Calculated properties

According to r2SCAN+U+rVV10, monoclinic manganese(II) perrhenate (space group C2/m) has a computed least direct gap of 2.77 eV and a computed band gap with spin-orbit coupling of 2.76 eV. According to HSE, orthorhombic PbLu2S4 (space group Pnma) has a computed least direct gap of 3.13 eV.